With MEAM (force field), we obtain for Si5C3 (space group Pm) a cell volume (Z = 1) of 101.0 Å³ and a volume per atom of 12.62 Å³.

With DFT-r2SCAN, we obtain for NaLiZnS2 (space group P3m1) a cell volume of 90.95 Å³, a number of atoms in the cell of 5 and a volume per atom of 18.19 Å³.

With vdW-DF3-opt2, we obtain for BaB6 (space group Pm-3m) a unit cell volume of 76.72 Å³ and a number of formula units Z of 1.

Calculations on HgSb2SeSCl2 (space group Cm) with PET-OMat-S (machine-learned potential) (remark: doubtful: it relaxed to a cell whose proportions differ from the given one's by over 8%) yield a unit cell volume (Z = 2) of 441.8 Å³.

Calculations on Ga2B4As3Sb3 (space group P3m1) with DFT-HSE06 yield a volume of the unit cell (Z = 1) of 225.0 Å³ and a volume per atom of 18.75 Å³.

Calculations on Au3Ag2In3 (space group P63/mcm) with DFT-PBEsol yield a unit-cell volume (Z = 2) of 317.2 Å³ and a volume per atom of 19.82 Å³.

Calculations on RbH2PO4 (space group P21/m) with MACE-MPA-0 (machine-learned potential) yield a volume of the conventional unit cell of 227.4 Å³ and a number of formula units Z of 2.

Calculations on CsCl-type FeAl with optB86b-vdW (remark: doubtful: the cell isn't fully relaxed) yield a cell volume of 23.25 Å³, a number of formula units Z of 1 and a volume per atom of 11.62 Å³.

With GFN1-xTB (tight binding), we obtain for MoSSe (space group P63mc) (remark: doubtful: it relaxed to a cell whose proportions differ from the given one's by over 8%) a volume of the unit cell of 113.4 Å³ and a number of formula units Z of 2.

With DFT-r2SCAN, we obtain for NbIr (space group P4/mmm) a unit cell volume (2 atoms) of 31.70 Å³ and a volume per atom of 15.85 Å³.

With DFT-HSE06, we obtain for Os2Se5 (space group C2/m) a volume of the conventional unit cell (14 atoms) of 327.5 Å³.

With r²SCAN+SOC, we obtain for Ba2PtAu (space group Amm2) a unit cell volume (8 atoms) of 251.2 Å³.

Calculations on Pt3PdSi4 (space group P21/m) with DFT-r2SCAN yield a volume of the unit cell (16 atoms) of 240.4 Å³.

With PET-OMat-S (machine-learned potential), we obtain for VRh2Pt (space group Ama2) a cell volume V of 225.6 Å³, a number of atoms in the cell of 16 and a volume per atom of 14.10 Å³.

With DFT-PBE, we obtain for Ge3Si3N8 (space group Pm) a volume of the unit cell of 162.6 Å³, a number of formula units Z of 1 and a volume per atom of 11.61 Å³.

With r²SCAN+U, we obtain for Zn4TiO5 (space group P-6m2) a volume of the unit cell (10 atoms) of 122.8 Å³ and a volume per atom of 12.28 Å³.

Calculations on W5Au (space group Cmmm) with EAM (force field) yield a unit cell volume (12 atoms) of 197.9 Å³ and a volume per atom of 16.49 Å³.

Calculations on paraelectric LiTaO3 with SevenNet-0 (machine-learned potential) yield a volume of the unit cell (hexagonal axes) of 328.8 Å³, a number of formula units Z of 6 and a volume per atom of 10.96 Å³.

With DFT-PBEsol, we obtain for Cs2CoS2F (space group P-3m1) a cell volume (6 atoms) of 126.6 Å³.

With HSEsol, we obtain for spinel CoCr2O4 (space group Fd-3m) a unit cell volume (56 atoms) of 562.2 Å³.

Calculations on orthorhombic Bi2Se3 (space group Pnma) with r²SCAN+rVV10 yield a unit cell volume (20 atoms) of 569.0 Å³ and a volume per atom of 28.45 Å³.

Calculations on ZrTiBSe (space group R3m) with DFT-PBEsol yield a volume of the conventional unit cell (hexagonal axes, Z = 3) of 185.3 Å³ and a volume per atom of 15.44 Å³.

Calculations on Zn4S2SeTe (space group C2/m) with DFT (LDA) yield a cell volume of 285.1 Å³ and a number of formula units Z of 2.

With r²SCAN+rVV10, we obtain for BiIF2 (space group P-3m1) a unit cell volume (4 atoms) of 91.36 Å³.

With DFT-PBE, we obtain for CsCoBr3 (space group P63/mmc) a cell volume of 328.1 Å³, a number of atoms in the cell of 10 and a volume per atom of 32.81 Å³.

With r²SCAN-L, we obtain for CsRbCa2H6 (space group Fm-3m) a unit cell volume of 742.8 Å³ and a number of formula units Z of 4.

With revTPSS, we obtain for SrPdCuGe2 (space group I-4m2) a unit-cell volume of 184.9 Å³ and a number of atoms in the cell of 10.

With DFT-HSE06, we obtain for SiC (space group P3m1) a cell volume V of 249.1 Å³ and a number of formula units Z of 12.

Calculations on ScTiMoN (space group R3m) with DFT-r2SCAN yield a unit cell volume (hexagonal axes, 12 atoms) of 168.7 Å³ and a volume per atom of 14.06 Å³.

With PET-OMat-S+D3(BJ) (machine-learned potential), we obtain for C17H22B10 (space group P-1) a volume of the conventional unit cell (Z = 2) of 891.0 Å³ and a volume per atom of 9.092 Å³.

With DFT-PBEsol, we obtain for LaY3Ni14 (space group R3m) a unit cell volume (hexagonal axes) of 741.8 Å³ and a number of formula units Z of 3.

With DFT-PBEsol, we obtain for SrSc2TiO6 (space group P4/mmm) a cell volume of 124.0 Å³, a number of formula units Z of 1 and a volume per atom of 12.40 Å³.